Simulation summary

Compound & Space group & Method & Result \\
\hline
Pt$_9$Ti$_2$Mg & P4/mmm, No. 123 & DFT (PBEsol) & volume of the conventional unit cell (Z = 1) 177.9 Å³ \\
Ge2SSe & P21/m & rev-vdW-DF2 & volume of the conventional unit cell (8 atoms) 178.2 Å³ \\
(NO2)ClO4 & C2/c & r2SCAN meta-GGA & volume of the conventional unit cell (32 atoms) 426.6 Å³; volume per atom 13.33 Å³ \\
VTa$_3$S$_6$ & P6$_3$22, No. 182 & r²SCAN+rVV10 & volume of the conventional unit cell 348.2 Å³; number of atoms in the cell 20; volume per atom 17.41 Å³ \\